First-principles data

| formula | space group | method | result |
|---|---|---|---|
| TiIr2Cu | P4/mmm | PET-OMAD-S (machine-learned potential) | unit cell volume 53.93 Å³; number of atoms in the cell 4 |
| Ta6V2Pt | Immm | DFT-HSE06 | unit cell volume (Z = 2) 299.2 Å³ |